First-principles data

Compound, Symmetry, Method, Result
Ac2 Cl7 K1, "R-3m, no. 166", r2SCAN+rVV10, principal EFG component Vzz at the K site 0.78 ×10²¹ V/m²; η of the EFG at K 0.00; unsigned quadrupole coupling constant (QCC) of K 1.14 MHz; highest K NQR frequency 0.569 MHz; principal EFG component Vzz at the Ac site -18.6 ×10²¹ V/m²; η of the EFG at Ac 0.00
Y3VO6, R-3, r2SCAN+U, principal EFG component Vzz at the Y site -6.41 ×10²¹ V/m²; η of the EFG at Y 0.36
Ni5 Sb1 Sc12, "Immm, no. 71", r2SCAN meta-GGA, principal EFG component Vzz at the Sb site 5.42 ×10²¹ V/m²; η of the EFG at Sb 0.13; unsigned quadrupole coupling constant (QCC) of Sb 71.2 MHz; highest Sb NQR frequency 21.3 MHz
Al2 Th1, "P6/mmm, no. 191", r2SCAN meta-GGA, principal EFG component Vzz at the Th site 0.55 ×10²¹ V/m²; η of the EFG at Th 0.00; unsigned quadrupole coupling constant (QCC) of Th 41.5 MHz; highest Th NQR frequency 12.5 MHz; principal EFG component Vzz at the Al site 0.16 ×10²¹ V/m²; η of the EFG at Al 0.00
Zr3Cu4Sn6, I4/mmm, r2SCAN meta-GGA, principal EFG component Vzz at the Cu site -0.43 ×10²¹ V/m²; η of the EFG at Cu 0.13; unsigned quadrupole coupling constant (QCC) of Cu 2.28 MHz; highest Cu NQR frequency 1.14 MHz
Ag1 Cs1 F4 Rb1, "Cmcm, no. 63", r2SCAN meta-GGA, principal EFG component Vzz at the Cs site -2.19 ×10²¹ V/m²; η of the EFG at Cs 0.02; unsigned quadrupole coupling constant (QCC) of Cs 0.181 MHz; highest Cs NQR frequency 0.039 MHz; principal EFG component Vzz at the Rb site -1.22 ×10²¹ V/m²; η of the EFG at Rb 0.15
Ba1 O1 Sr1 Te1, "P4/nmm, no. 129", r2SCAN+rVV10, principal EFG component Vzz at the Te site 0.78 ×10²¹ V/m²; η of the EFG at Te 0.00
PtAu2Bi6, P-31m, r2SCAN+rVV10, principal EFG component Vzz at the Bi site -11.6 ×10²¹ V/m²; unsigned quadrupole coupling constant (QCC) of Bi 118 MHz; highest Bi NQR frequency 19.7 MHz
Ag1 F2 Ni1, "R-3m, no. 166", r2SCAN+U+rVV10, principal EFG component Vzz at the F site -2.61 ×10²¹ V/m²; η of the EFG at F 0.00
LiUSiO5, C2/c, r2SCAN+U, principal EFG component Vzz at the Li site 0.20 ×10²¹ V/m²; η of the EFG at Li 0.96; unsigned quadrupole coupling constant (QCC) of Li 0.197 MHz; highest Li NQR frequency 0.113 MHz; principal EFG component Vzz at the Si site 0.99 ×10²¹ V/m²; η of the EFG at Si 0.73
CsRbK2V2O7, C2/m, r2SCAN meta-GGA, principal EFG component Vzz at the Cs site 5.49 ×10²¹ V/m²; η of the EFG at Cs 0.67; unsigned quadrupole coupling constant (QCC) of Cs 0.455 MHz; highest Cs NQR frequency 0.093 MHz; principal EFG component Vzz at the Rb site 6.63 ×10²¹ V/m²; η of the EFG at Rb 0.29
Al1 Au3 Sr3, "C2/m, no. 12", r2SCAN meta-GGA, principal EFG component Vzz at the Al site 1.60 ×10²¹ V/m²; η of the EFG at Al 0.42; unsigned quadrupole coupling constant (QCC) of Al 5.66 MHz; highest Al NQR frequency 1.64 MHz
Cr1 Ge1 K1 S3, "P2₁/m, no. 11", r2SCAN meta-GGA, principal EFG component Vzz at the K site -2.68 ×10²¹ V/m²; η of the EFG at K 0.16; unsigned quadrupole coupling constant (QCC) of K 3.90 MHz; highest K NQR frequency 1.96 MHz; principal EFG component Vzz at the Cr site 0.94 ×10²¹ V/m²; η of the EFG at Cr 0.87
Cl8 Cs3 Hg2 K1, "P-3m1, no. 164", r2SCAN+rVV10, principal EFG component Vzz at the K site -1.67 ×10²¹ V/m²; η of the EFG at K 0.00; unsigned quadrupole coupling constant (QCC) of K 2.44 MHz; highest K NQR frequency 1.22 MHz
In1 O6 Te1 Zn2, "C2/c, no. 15", r2SCAN meta-GGA, principal EFG component Vzz at the Zn site -2.82 ×10²¹ V/m²; η of the EFG at Zn 0.51; unsigned quadrupole coupling constant (QCC) of Zn 8.31 MHz; highest Zn NQR frequency 2.38 MHz; principal EFG component Vzz at the In site 7.88 ×10²¹ V/m²; η of the EFG at In 0.04
Mg2FeWO6, P21/c, r2SCAN+U, principal EFG component Vzz at the W site -7.21 ×10²¹ V/m²; η of the EFG at W 0.48
Pd6PtZn2, P42/mnm, r2SCAN meta-GGA, principal EFG component Vzz at the Zn site -0.30 ×10²¹ V/m²; η of the EFG at Zn 0.71; unsigned quadrupole coupling constant (QCC) of Zn 0.873 MHz; highest Zn NQR frequency 0.242 MHz
La2MoN4, P21/c, r2SCAN meta-GGA, principal EFG component Vzz at the Mo site -5.53 ×10²¹ V/m²; η of the EFG at Mo 0.79; unsigned quadrupole coupling constant (QCC) of Mo 2.94 MHz; highest Mo NQR frequency 0.805 MHz
H1 Mg1 Pd3, "Pm-3m, no. 221", r2SCAN meta-GGA, principal EFG component Vzz at the Mg site 0.00 ×10²¹ V/m²; principal EFG component Vzz at the Pd site -3.52 ×10²¹ V/m²; η of the EFG at Pd 0.00; unsigned quadrupole coupling constant (QCC) of Pd 56.1 MHz; highest Pd NQR frequency 16.8 MHz; principal EFG component Vzz at the H site 0.00 ×10²¹ V/m²
C4H6CuO5, Pmn21, r2SCAN+rVV10, principal EFG component Vzz at the Cu site -15.7 ×10²¹ V/m²; η of the EFG at Cu 0.05; unsigned quadrupole coupling constant (QCC) of Cu 83.3 MHz; highest Cu NQR frequency 41.7 MHz
Ba2 F1 I1 O1, "Cmme, no. 67", r2SCAN+rVV10, principal EFG component Vzz at the F site -0.34 ×10²¹ V/m²; η of the EFG at F 0.56
B1 In2 Pd6, "Fm-3m, no. 225", r2SCAN meta-GGA, principal EFG component Vzz at the Pd site -3.04 ×10²¹ V/m²; η of the EFG at Pd 0.00; unsigned quadrupole coupling constant (QCC) of Pd 48.6 MHz; highest Pd NQR frequency 14.6 MHz; principal EFG component Vzz at the In site 0.00 ×10²¹ V/m²; principal EFG component Vzz at the B site 0.00 ×10²¹ V/m²
Ca8 N4 Se1, "F-43m, no. 216", r2SCAN meta-GGA, principal EFG component Vzz at the N site -0.75 ×10²¹ V/m²; η of the EFG at N 0.00; unsigned quadrupole coupling constant (QCC) of N 0.370 MHz; highest N NQR frequency 0.278 MHz; principal EFG component Vzz at the Se site 0.00 ×10²¹ V/m²
KHoS2, R-3m, r2SCAN+rVV10, principal EFG component Vzz at the K site -1.95 ×10²¹ V/m²; η of the EFG at K 0.00; unsigned quadrupole coupling constant (QCC) of K 2.85 MHz; highest K NQR frequency 1.42 MHz
Al3 Rh1 Sc2, "R-3m, no. 166", r2SCAN meta-GGA, principal EFG component Vzz at the Al site -1.51 ×10²¹ V/m²; η of the EFG at Al 0.10; unsigned quadrupole coupling constant (QCC) of Al 5.34 MHz; highest Al NQR frequency 1.60 MHz
Ga5 Rh6 Si1, "Immm, no. 71", r2SCAN meta-GGA, principal EFG component Vzz at the Si site -0.87 ×10²¹ V/m²; η of the EFG at Si 0.15
Cu1 Fe2 Ni8, "C2/m, no. 12", r2SCAN meta-GGA, principal EFG component Vzz at the Fe site -1.01 ×10²¹ V/m²; η of the EFG at Fe 0.10; principal EFG component Vzz at the Cu site -1.33 ×10²¹ V/m²; η of the EFG at Cu 0.65; unsigned quadrupole coupling constant (QCC) of Cu 7.09 MHz; highest Cu NQR frequency 3.78 MHz
Au3 Mg2 Pd3, "Pmmm, no. 47", r2SCAN meta-GGA, principal EFG component Vzz at the Mg site 0.28 ×10²¹ V/m²; η of the EFG at Mg 0.86; unsigned quadrupole coupling constant (QCC) of Mg 1.33 MHz; highest Mg NQR frequency 0.360 MHz
Br1 H1 Se1 Zr1, "R3m, no. 160", r2SCAN+rVV10, principal EFG component Vzz at the Zr site 2.16 ×10²¹ V/m²; η of the EFG at Zr 0.00; unsigned quadrupole coupling constant (QCC) of Zr 9.19 MHz; highest Zr NQR frequency 2.76 MHz; principal EFG component Vzz at the H site -0.63 ×10²¹ V/m²; η of the EFG at H 0.00
C₁₃H₁₄ClN₃O₃, "P-1, no. 2", r2SCAN+rVV10, principal EFG component Vzz at the Cl site 34.8 ×10²¹ V/m²; η of the EFG at Cl 0.12; unsigned quadrupole coupling constant (QCC) of Cl 68.8 MHz; highest Cl NQR frequency 34.5 MHz
Al1 Cl8 Ta1, "Cmcm, no. 63", r2SCAN+rVV10, principal EFG component Vzz at the Al site 2.62 ×10²¹ V/m²; η of the EFG at Al 0.98; unsigned quadrupole coupling constant (QCC) of Al 9.29 MHz; highest Al NQR frequency 2.46 MHz; principal EFG component Vzz at the Ta site -24.7 ×10²¹ V/m²; η of the EFG at Ta 0.50
Nb1 Sn1 V2, "P4/mmm, no. 123", r2SCAN meta-GGA, principal EFG component Vzz at the Nb site 8.05 ×10²¹ V/m²; η of the EFG at Nb 0.00; unsigned quadrupole coupling constant (QCC) of Nb 62.3 MHz; highest Nb NQR frequency 10.4 MHz; principal EFG component Vzz at the V site -3.88 ×10²¹ V/m²; η of the EFG at V 0.00